Simulation summary

V(PO₄)F [P1̄] / r²SCAN+U / mean Bader effective charge QB of V: 2.37 e / mean Bader effective charge QB of P: 3.90 e / mean Bader effective charge QB of O: -1.40 e / mean Bader effective charge QB of F: -0.68 e
CuAu7Al2 [I4/mmm] / r2SCAN meta-GGA / shear modulus: 19.1 GPa / Young's modulus (Y): 54.5 GPa / ν: 0.43 / ρ_calc: 14.2 g/cm3 / incompressibility K: 129 GPa / universal elastic anisotropy (AU): 5.1
Na₂YAcS₄ [P2/m] / r²SCAN+rVV10 / energy spacing of the two uppermost valence bands: 0.00 eV
Sc₂TiVO₆ [R3] / r²SCAN+U and HSE06 / highest polar LO phonon frequency: 724 1/cm
Y₈GaGe₅ [I4̄] / r2SCAN meta-GGA / Y 4d projected DOS at the Fermi level (states/eV per Y atom): 0.49 / Ga 4s projected DOS at the Fermi level (states/eV per Ga atom): 0.012 / Ga 4p projected DOS at the Fermi level (states/eV per Ga atom): 1.62 / Ge 4s projected DOS at the Fermi level (states/eV per Ge atom): 0.012 / Ge 4p projected DOS at the Fermi level (states/eV per Ge atom): 0.29
Sr₂CdPbS₄ [P2/m] / GLLB-SC (remark: doubtful) / orientationally averaged effective hole mass (harmonic average): 0.668 m_0
Y₃Si₅ on top of indium arsenide (001) / r²SCAN with HSE06 band edges (remark: this method failed a lab check: a barrier's change between two contacts on one III–V crystal; this method failed a lab check: a barrier's change between two nitrides or other such compounds on Si or Ge) / electron Schottky barrier: -0.564 eV / hole Schottky barrier: 0.813 eV
Ra₂CuCl₆ [P2₁/c] / r²SCAN+rVV10 / m(Cu): 0.59 Bohr magnetons
PdCu9Au2 [P4/mmm] / r2SCAN meta-GGA / ε1 at 633 nm: -12 / imaginary part of the relative permittivity at 633 nm: 12
BaZrO₃ [I4/mcm], dysprosium substituting for barium (DyBa), at the allowed chemical potentials that minimize its formation energy / r²SCAN with HSE06 band edges (remark: further charges may be stable) / E_form (EF at midgap): -0.36 eV
RuSbP [Pmn21], holes / HSE06 with spin–orbit coupling / max. power factor/τ (Seebeck magnitude ≥ 100 μV/K, T = 300 K): 7.1 ×10¹⁰ W/(m K² s)
CsCuS [Cmcm] / r2SCAN meta-GGA / formation energy: -0.92 eV/atom
Ag₄Zn₇Ga [P3̄m1] / r2SCAN meta-GGA / Ag 4d projected DOS at the Fermi level (states/eV per Ag atom): 0.035 / Zn 3d projected DOS at the Fermi level (states/eV per Zn atom): 0.006 / Ga 4s projected DOS at the Fermi level (states/eV per Ga atom): 0.10 / Ga 4p projected DOS at the Fermi level (states/eV per Ga atom): 0.30
CaAu4Al8Si [P4mm] / r2SCAN meta-GGA / R at λ = 450 nm: 49 % / R at λ = 550 nm: 33 % / R at λ = 633 nm: 34 % / R at λ = 650 nm: 40 %
Sr2Ni4GeSi [P-3m1] / r2SCAN meta-GGA / principal component of the electric field gradient at the strontium site: -9.89 ×10²¹ V/m² / Sr quadrupolar asymmetry parameter ηQ: 0.00 / Sr quadrupolar coupling magnitude: 73.0 MHz / highest zero-field quadrupole resonance frequency of the Sr nuclei: 12.2 MHz / principal component of the electric field gradient at the germanium site: 13.8 ×10²¹ V/m² / Ge quadrupolar asymmetry parameter ηQ: 0.00
wolframite-type ScNbO₄, uniaxial strain ∥ [001]: -1% / MACE-MPA-0+D3(BJ) (machine-learned potential) / strain energy Es: 0.751 meV atom⁻¹ / σ_uniaxial (tensile > 0): -2.023 GPa